Simulation summary

r2SCAN with HSE06 band edges run on SrVO3 on GaN(0001) (remark: this method failed its lab check) finished: electron injection barrier = 0.29 eV, hole injection barrier = 2.86 eV
r2SCAN with HSE06 band edges run on vanadium digermanide/silicon(100) metal-semiconductor junction finished: electron injection barrier = 0.505 eV, hole injection barrier = 0.614 eV
r2SCAN+rVV10 with HSE06 band edges run on Fm-3m chromium nitride (100) with a P6_3/mmc carbon(0001) overlayer (remark: this method failed a lab check: a barrier's change between two metals on one substrate) finished: electron injection barrier = 0.443 eV, hole injection barrier = 1.18 eV
r2SCAN+rVV10 with HSE06 band edges run on I-42d silica(001) with a Pm-3m iron rhodium (100) overlayer (remark: this method failed a lab check: a barrier's change between two metals on one substrate) finished: electron injection barrier = 2.90 eV, hole injection barrier = 4.93 eV